Simulation summary

With PBEsol+SOC, we obtain for MnCoIn (space group I4mm, tetragonal) a density of states within about 0.2 eV of the Fermi level of 0.657 states/eV per atom, a largest spin moment on one atom of 3.332 μB and a largest orbital moment on one atom, in size of 0.070 μB.
Calculations on TaNiGa (space group Cmcm, orthorhombic) with DFT-HSE06 yield a density of states within about 0.2 eV of the Fermi level of 0.259 states/eV per atom.
Calculations on Ta2Pt3 (space group I4/mmm) with AM05 yield a density of states within about 0.2 eV of the Fermi level of 0.553 states/eV per atom.
Calculations on Mo2RuRh3Si2 (space group I4mm, tetragonal) (-2.4% uniaxial strain along [110]) with DFT-PBEsol yield a density of states within about 0.2 eV of the Fermi level of 0.447 states/eV per atom, an energy relative to the unstrained cell of 11.41 meV/atom and a uniaxial stress, positive in tension of -11.91 GPa.
Calculations on Ca2LaCu (space group P4mm, tetragonal) with DFT (LDA) yield a density of states within about 0.2 eV of the Fermi level of 1.207 states/eV per atom and a mean Fermi velocity of 2.233 10⁵ m/s.
Calculations on Mg2Al (space group P63/mmc, hexagonal) with DFT-r2SCAN yield a density of states within about 0.2 eV of the Fermi level of 0.399 states/eV per atom, a Drude plasma energy (mean over directions) of 8.315 eV, a Drude plasma energy (in the basal plane) of 8.134 eV, a Drude plasma energy (along c) of 8.665 eV, a resistivity times mean free path, ρλ (mean over directions) of 8.844 10⁻¹⁶ Ω m² and a resistivity times mean free path, ρλ (in the basal plane) of 9.290 10⁻¹⁶ Ω m².
With HSE12, we obtain for Sc3As2S (space group P-3m1, trigonal) a density of states within about 0.2 eV of the Fermi level of 0.228 states/eV per atom, a shear modulus (Hill average) of 67.10 GPa, a Young's modulus (Hill average) of 163.4 GPa, an elastic constant C11 of 181.9 GPa, an elastic constant C12 of 48.69 GPa and an elastic constant C13 of 60.20 GPa.
Calculations on Cd2WMoN4 (space group P-6m2) with DFT-PBEsol yield a density of states within about 0.2 eV of the Fermi level of 0.123 states/eV per atom.
Calculations on WRu2VC4 (space group Pmm2, orthorhombic) with DFT-r2SCAN yield a density of states within about 0.2 eV of the Fermi level of 0.195 states/eV per atom.
With DFT (LDA), we obtain for Ti4NbCo5 (space group P4/mmm) a density of states within about 0.2 eV of the Fermi level of 1.441 states/eV per atom and a largest spin moment on one atom of 0.023 μB.
With MS0, we obtain for HfNiCuIn (space group F-43m, cubic) (-3% biaxial strain in the (001) plane) a density of states within about 0.2 eV of the Fermi level of 0.402 states/eV per atom, a mean Fermi velocity of 4.381 10⁵ m/s, an energy relative to the unstrained cell of 13.43 meV/atom and a mean in-plane stress, positive in tension of -5.006 GPa.
With DFT-r2SCAN, we obtain for Co2RhNi2Al5 (space group Amm2, orthorhombic) (+0.5% biaxial strain in the (010) plane) a density of states within about 0.2 eV of the Fermi level of 0.507 states/eV per atom, an energy relative to the unstrained cell of 0.742 meV/atom and a mean in-plane stress, positive in tension of 1.971 GPa.
Calculations on Hf2TiTe6 (space group P-3m1, trigonal) (+2% biaxial strain in the (0001) plane, other dimensions held) with HSE06+D3(BJ) yield a density of states within about 0.2 eV of the Fermi level of 0.214 states/eV per atom and a mean in-plane stress, positive in tension of 1.994 GPa.
With vdW-DF2, we obtain for A15 Nb3Ir (+1.2% biaxial strain in the (111) plane) a density of states within about 0.2 eV of the Fermi level of 0.742 states/eV per atom.
With DFT-HSE06, we obtain for Au6Ag2In(010) (space group C2/m, monoclinic) (8.3 Å film) (remark: doubtful) a density of states within about 0.2 eV of the Fermi level of 0.286 states/eV per atom.
Calculations on ScS4 (space group P4/mcc, tetragonal) with DFT-PBEsol (remark: doubtful) yield a density of states within about 0.2 eV of the Fermi level of 0.276 states/eV per atom.